DFT results

At the r²SCAN+rVV10 level, triclinic C20H13ClS (P-1, #2) shows an E_form of 0.02 eV per atom.
According to GGA-PBEsol, trigonal Li3GdSb2 (P-3m1, #164) has a net spin moment of 1.17 μB/atom.